V4S9Br4 [P4/nmm]; r2SCAN+rVV10; principal component of the electric field gradient at the vanadium site -2.56 ×10²¹ V/m²; asymmetry parameter of the electric field gradient at V 0.43; magnitude of the V quadrupole coupling constant 3.22 MHz; V NQR frequency ν_NQR (highest line) 0.678 MHz; principal component of the electric field gradient at the bromine site -26.6 ×10²¹ V/m²; asymmetry parameter of the electric field gradient at Br 0.36
(120) orthorhombic magnesium zinc oxide MgZnO2 surface [Pna21]; r²SCAN; surface energy γ 1.30 J/m^2